Calculated properties

## SrTiO₃ (P4mm), V(Ti) defect
r²SCAN with HSE06 band edges results
remark: further charges may be stable; By its imaginary polar vibration the perfect crystal would distort at 0 K, and these numbers are for the undistorted form
full width at half maximum of the emission band at 300 K for electron capture at charge +1: 0.79 eV

## Li₄UO₅ (I4/m), Nb(U) defect
r²SCAN with HSE06 band edges results
full width at half maximum of the emission band at 300 K for electron capture at charge 0: 0.72 eV

## SrGa₂O₄ (P2₁/c), Li(Sr) defect, Wyckoff position 4e at (0.22, 0.61, 0.23)
HSE results
full width at half maximum of the emission band at 300 K for electron capture at charge 0: 0.80 eV

## PbUO₄ (Pbcm), Pbᵢ defect
r²SCAN with HSE06 band edges results
remark: further charges may be stable
full width at half maximum of the emission band at 300 K for electron capture at charge +4: 0.48 eV

## CdZnTe₂ (P3m1), V(Te) defect, Wyckoff site 1b, x = 1/3, y = 2/3, z = 0.85
r²SCAN+rVV10 with HSE06 band edges results
remark: further charges may be stable
emission bandwidth at 300 K for hole capture by a center of charge -2: 0.28 eV

## Li₄Ca(BO₃)₂ (Pnnm), V(Ca) defect
r²SCAN with HSE06 band edges results
remark: further charges may be stable
full width at half maximum of the emission band at 300 K for electron capture at charge -1: 0.91 eV

## SrCa₂BiN (P4/mmm), V(N) defect
r²SCAN+rVV10 with HSE06 band edges results
remark: further charges may be stable
emission bandwidth at 300 K for hole capture by a center of charge +1: 0.26 eV

## Ca₂VO₄Cl (Pbcm), La(Ca) defect, 4d site at (0.36, 0.53, 0.25)
r²SCAN with HSE06 band edges results
remark: further charges may be stable
emission bandwidth at 300 K for hole capture by a center of charge 0: 0.58 eV

## rock-salt SrO, V(O) defect
r²SCAN with HSE06 band edges results
remark: further charges may be stable
full width at half maximum of the emission band at 300 K for electron capture at charge +2: 0.53 eV

## PrBO₃ (Pnma), Bᵢ defect
r²SCAN with HSE06 band edges results
remark: further charges may be stable
emission bandwidth at 300 K for hole capture by a center of charge +1: 0.89 eV

## kyanite (Al₂SiO₅), Ti(Al) defect, Wyckoff position 2i (0.45, 0.7, 0.7)
r²SCAN with HSE06 band edges results
emission bandwidth at 300 K for hole capture by a center of charge 0: 0.79 eV

## Cs2CdSn3Se8 (P212121), Se vacancy, site 4a at 0.03 0.87 0.46
r²SCAN+rVV10 with HSE06 band edges results
remark: further charges may be stable
full width at half maximum of the emission band at 300 K for electron capture at charge +1: 0.48 eV

## Au₃ScO₆ (P1̄), F(O) defect, Wyckoff position 2i (0.24, 0.69, 0.15)
r²SCAN with HSE06 band edges results
remark: further charges may be stable
emission bandwidth at 300 K for hole capture by a center of charge 0: 0.40 eV

## SrHfO3 (Pnma), Nb on Hf's site
HSE results
emission bandwidth at 300 K for hole capture by a center of charge 0: 0.72 eV

## Sr-hardystonite (Sr₂ZnSi₂O₇), V(Sr) defect
r²SCAN with HSE06 band edges results
remark: further charges may be stable
full width at half maximum of the emission band at 300 K for electron capture at charge -1: 0.81 eV

## quartz (SiO₂) (P3₂21), Sn(Si) defect
r²SCAN with HSE06 band edges results
emission bandwidth at 300 K for hole capture by a center of charge -1: 0.90 eV

## AlGeP (P3m1), V(Ge) defect, Wyckoff 1c, x = 2/3, y = 1/3, z = 0.65
r²SCAN with HSE06 band edges results
remark: further charges may be stable
emission bandwidth at 300 K for hole capture by a center of charge -1: 0.25 eV

## BaMgAsF (P4/nmm), As on F's site
r²SCAN with HSE06 band edges results
remark: further charges may be stable
full width at half maximum of the emission band at 300 K for electron capture at charge +1: 0.38 eV

## C₈H₇KO₂S (P2₁/c), F(O) defect, Wyckoff position 4e at (0.1, 0.06, 0.66)
r²SCAN+rVV10 with HSE06 band edges results
remark: further charges may be stable
full width at half maximum of the emission band at 300 K for electron capture at charge +1: 0.51 eV

## 4H-SiC, Li(Si) defect, 2a (0, 0, 0)
r²SCAN with HSE06 band edges results
remark: further charges may be stable
emission bandwidth at 300 K for hole capture by a center of charge -2: 0.33 eV

## La2ScAlO6 (P21/c), Zr on La's site
r²SCAN with HSE06 band edges results
emission bandwidth at 300 K for hole capture by a center of charge 0: 0.64 eV

## Sr₆SeS₅ (C2/m), N(S) defect, Wyckoff site 4h, x = 0, y = 0.17, z = 0.5
r²SCAN+rVV10 with HSE06 band edges results
emission bandwidth at 300 K for hole capture by a center of charge -1: 0.47 eV

## CdZn₃Se₄ (P4̄3m), Li(Cd) defect
r²SCAN with HSE06 band edges results
remark: further charges may be stable
full width at half maximum of the emission band at 300 K for electron capture at charge 0: 0.37 eV

## AgAl₃As₂Te₂ (P4̄m2), Ni(Al) defect, 1d site at (0, 0, 0.5)
r²SCAN+rVV10 with HSE06 band edges results
remark: further charges may be stable
emission bandwidth at 300 K for hole capture by a center of charge -2: 0.22 eV